Computed values

[r2SCAN] Au3La2RhSn4 (space group P-4m2, No. 115): electrons per atom (filled shells, La 5d) = 2.1, band centre from the Fermi level (filled shells, La 5d) = -2.31 eV, electrons per atom (filled shells, La 4f) = 0.2, band centre from the Fermi level (filled shells, La 4f) = -1.66 eV, electrons per atom (filled shells, Rh 4d) = 8.5, band centre from the Fermi level (filled shells, Rh 4d) = -2.02 eV